Be (P63/mmc): theory against experiment

Resistivity at 300 K: expt.: 4 μΩ cm (298 K, conductivity) | calculated: r²SCAN 3.157 μΩ cm; GGA-PBEsol 3.478 μΩ cm
Heat capacity at 300 K: expt.: 16.45 J/(mol K) (heat capacity, at STP) | calculated: PET-OMAD-S (machine-learned potential) 15.92 J/(K mol Be); GGA-PBE 15.79 J/(K mol Be); GGA-PBEsol 15.69 J/(K mol Be); r²SCAN 15.41 J/(K mol Be)
Bulk modulus: expt.: 114.3 GPa (hexagonal, single crystal, 300 K, Reuss value from single-crystal elastic constants); 116 GPa; 120.4 GPa (300 K) | calculated: vdW-DF2 124 GPa; LDA 132 GPa; PET-OMAD-S (machine-learned potential) 119.5 GPa; HSEsol 126 GPa; optB88-vdW 121 GPa; HSE06+D3 136 GPa; PBE0 125 GPa; GGA-PBEsol 124.2 GPa; r²SCAN 125 GPa; vdW-DF-cx 115 GPa; PET-MAD, Reuss's bound at 300 K, on a structure that the potential relaxed and DFT didn't 114 GPa; vdW-DF3-opt2 123 GPa; BLYP 121 GPa; GGA-PBE 125 GPa